First-principles data

cubic double perovskite barium yttrium tantalate, barium monovacancy (VBa) by r²SCAN with HSE06 band edges (remark: further charges may be stable; The perfect crystal gains by a distortion that a defect or a carrier set off in another calculation, so it is probably unstable at 0 K, and these numbers are for the undistorted form) → transition level above valence band (+2/-1) 0.32 eV, transition level below conduction band (+2/-1) 4.64 eV, transition level above valence band (-1/-2) 0.82 eV, transition level below conduction band (-1/-2) 4.14 eV
KCaCo2Cl8 (P-1, triclinic) by r²SCAN+U+rVV10 → electron density of states mass 7.7 m_e, effective density of conduction states at 300 K 5.3e+20 per cm³, distance to the next conduction band of its spin 2.51 eV, hole mass 5.2 m_e, hole density of states mass 4.4 m_e, effective density of valence states at 300 K 2.4e+20 per cm³
MgAgAl (Amm2) by r2SCAN meta-GGA → interband ε2 (3 eV) 9.4, interband ε2 (5 eV) 2.4
Zr2Cu2Si2AsP (P4mm, tetragonal) by r2SCAN meta-GGA → absorption of a small sphere in water (400 to 700 nm) 12 μm²/μm³, absorption of a small sphere in water (700 to 1350 nm) 4.9 μm²/μm³